r²SCAN+U gives BiMnO₄ [Cmcm] a hole effective mass along b of 0.42 m₀, a hole effective mass along a of 0.47 m₀ and a hole effective mass along c of 27 m₀.